Computed values

La₇Ag [Fm3̄m] / r²SCAN / intraband plasma frequency 3.00 eV / root-mean-square Fermi velocity 3.00 ×10⁵ m/s / ρλ 18.0 ×10⁻¹⁶ Ω m²